First-principles data

When ScPtGa2 (space group Cmcm) is calculated with r2SCAN meta-GGA, the cell volume (Z = 4) is 269.8 Å³.

When Y2InGa2As5 (space group I4mm) is calculated with MACE-MPA-0 (machine-learned potential), the cell volume (Z = 2) is 452.9 Å³ and the volume per atom is 22.65 Å³.

We ran DFT (PBEsol) on ordered InTe0.5S0.5 (space group Ima2) and found that its cell volume is 443.4 Å³, its number of atoms in the cell is 16 and its volume per atom is 27.71 Å³.

We ran r2SCAN meta-GGA on NaHf4SiSb2 (space group I4/mcm) and found that its cell volume (32 atoms) is 652.2 Å³.

When Ba2Zn6In (space group P-3m1) is calculated with r2SCAN meta-GGA, the cell volume is 207.2 Å³, the number of atoms in the cell is 9 and the volume per atom is 23.03 Å³.

We ran r2SCAN meta-GGA on NaEuP3O9 (space group P-1) and found that its cell volume is 367.6 Å³ and its number of atoms in the cell is 28.

When Zr7N6H2 (space group P6_3/mmc) is calculated with r2SCAN meta-GGA, the cell volume is 343.2 Å³ and the number of atoms in the cell is 30.

We ran PET-OMat-S+D3(BJ) (machine-learned potential) on Mg3CrN4 (space group C2/m) and found that its cell volume is 368.6 Å³ and its number of formula units Z is 4.

When B19 WIr (space group Pmma) is calculated with PET-OMat-S (machine-learned potential), the cell volume is 60.76 Å³, the number of atoms in the cell is 4 and the volume per atom is 15.19 Å³.

When HfPdZn2 (space group F-43m) is calculated with optB86b-vdW, the cell volume is 253.5 Å³, the number of formula units Z is 4 and the volume per atom is 15.84 Å³.

When ScAlN2 (space group P4/nmm) is calculated with HSE06 hybrid DFT, the cell volume is 79.28 Å³ and the number of formula units Z is 2.

When IrAlO4 (space group I4_1md) is calculated with rev-vdW-DF2, the cell volume (24 atoms) is 238.1 Å³ and the volume per atom is 9.923 Å³.